According to PBEsol+DMFT, Ti2W3C2N3 (space group P3m1) has a Sommerfeld constant of 15.09 mJ/(mol K²).
At the PBEsol+DMFT level, diniobium carbide (Nb2C) (space group Pnnm, No. 58) shows a Sommerfeld constant of 3.450 mJ/(mol K²). In the lab, NbC0.5 (alloy, orthorhombic) shows a Sommerfeld coefficient of 0.839 mJ/(mol K²).
At the PBEsol+DMFT level, a (110) slab of Hf2 Mo1 Ru1 (space group P4/mmm, No. 123) (4.6 Å film) shows a Sommerfeld constant of 14.352 mJ/(mol K²).
At the PBEsol+DMFT level, Hf2 In1 Nb1 (space group Cmmm, No. 65) shows a Sommerfeld constant of 8.880 mJ/(mol K²).
At the PBEsol+DMFT level, Cr1 Ir1 (space group Pmma, No. 51) shows a Sommerfeld constant of 5.014 mJ/(mol K²).
According to PBEsol+DMFT, Fe1 Y1 Zn5 (space group P4/mmm, No. 123) (remark: not the ground state) has a Sommerfeld constant of 34.167 mJ/(mol K²).
At the PBEsol+DMFT level, Rh4AgCu (space group Amm2) shows a Sommerfeld constant of 31.728 mJ/(mol K²).
At the PBEsol+DMFT level, NiTeSe4 (space group P-1) (on the lattice of PtTeSe4) shows a Sommerfeld constant of 9.534 mJ/(mol K²).
At the PBEsol+DMFT level, Ag1 Cu3 O4 (space group Fmmm, No. 69) shows a Sommerfeld constant of 84.40 mJ/(mol K²).
At the PBEsol+DMFT level, Ag1 Br6 K2 Ni1 (space group R-3, No. 148) shows a Sommerfeld constant of 44.34 mJ/(mol K²).
At the PBEsol+DMFT level, a (10-10) slab of Al6 Fe1 Ga2 (space group P-62m, No. 189) (18.2 Å film) shows a Sommerfeld constant of 15.885 mJ/(mol K²).
According to PBEsol+DMFT, Co3 Y1 Zr2 (space group P4/mmm, No. 123) has a Sommerfeld constant of 22.500 mJ/(mol K²).
At the PBEsol+DMFT level, Mo2 S1 Te3 (space group P3m1, No. 156) (+3% biaxial strain in the (0001) plane, other dimensions held) shows a Sommerfeld constant of 1.518 mJ/(mol K²).
According to PBEsol+DMFT, WRu3N4 (space group Pmm2) has a Sommerfeld constant of 13.848 mJ/(mol K²).
At the PBEsol+DMFT level, a (110) slab of N5 Nb1 Y4 (space group I4, No. 79) (5.3 Å film) shows a Sommerfeld constant of 8.87 mJ/(mol K²).
At the PBEsol+DMFT level, Ge3 Ni1 Se2 Te2 (space group Cm, No. 8) shows a Sommerfeld constant of 13.488 mJ/(mol K²).